DFT results

half-Heusler FeTiTe, temperature: 300 by HSE06 -> lattice thermal conductivity in its best direction at 300 K by the Boltzmann equation in HSE06 27.51 W/(m K), mean lattice thermal conductivity with one isotope of each element at 300 K by the Boltzmann equation in HSE06 29.32 W/(m K), share of the heat-carrying phonons' scattering that is by four-phonon collisions at 300 K by the Boltzmann equation in HSE06 2.5 %, free path beyond which half of the heat is carried at 300 K by the Boltzmann equation in HSE06 69.5 nm, lattice thermal conductivity along a at 300 K by the Boltzmann equation in HSE06 27.51 W/(m K), lattice thermal conductivity along b at 300 K by the Boltzmann equation in HSE06 27.51 W/(m K)
SrCu2SiSe4 [I222] by r2SCAN -> density 4.920 g/cm³, mean distance to the nearest neighbour 2.422 Å, lattice constant a 6.504 Å, lattice constant b 7.224 Å, lattice constant c 8.025 Å, mean distance from the Se site to its 2 nearest neighbours 2.309 Å
PbNiO3 [Fd-3m], double counting: following, bands: r2scan, kelvin: 600 by r2SCAN+DMFT at 600 K -> magnetic ions' share of the states at the poorer edge of the gap by DMFT, taken as 0 if there is no gap or a wide band sets it 0.00 %
Cs3RbPb5Po(CO3)4F4 [R3m] by r2SCAN -> volume 19.3 Å³ per atom
MoP3O9 [Cc] by r2SCAN+U -> mean Bader basin volume (Mo) 12.8 Å³, mean Bader basin volume (P) 2.8 Å³, mean Bader basin volume (O) 16.4 Å³
Pnma Li3PO4(100) on Pna21 MgSiN2(120) by r2SCAN+rVV10 with HSE06 band edges -> valence offset (film less substrate) -3.05 eV, conduction offset (film less substrate) -0.671 eV
Li6S2Se [I4/mmm] by PBEsol -> lowest optical phonon at the zone centre (negative if imaginary) 118.0 cm⁻¹, mean electronic relative permittivity 4.119, long-wavelength refractive index (mean over directions) 2.030, birefringence (extraordinary less ordinary index) 0.000
ordered Ba2.5Sr1.5Ir [Ibam] by r2SCAN -> energy above hull 71 meV/atom, cohesive energy 3.11 eV/atom, density 4.46 g/cm³, formation energy with spin-orbit coupling -0.104 eV/atom
Na6ZnSn2 [C2/m] by r2SCAN -> nearest neighbours (Zn–Sn) 2.56 Å, nearest neighbours (Na–Zn) 3.10 Å, nearest neighbours (Na–Sn) 3.16 Å
LaCuSnS3 [Pnma] by r2SCAN -> gap slope with pressure -0.5 meV/GPa, calculated gap slope with log volume 0.03 eV, calculated least direct gap slope with log volume 0.03 eV, hydrostatic bulk modulus 55.4 GPa
Gd5Si3/Si (111) metal-semiconductor junction, with Mo segregated at the interface by r2SCAN with HSE06 band edges (remark: this method failed its lab check; 4f levels left out) -> electron barrier 0.28 eV, hole barrier 0.84 eV
(001) AgNi(SO4)2 surface [P-1], half a plane of Ag termination above O, from the bulk band edges by r2SCAN -> surface electron affinity 6.31 eV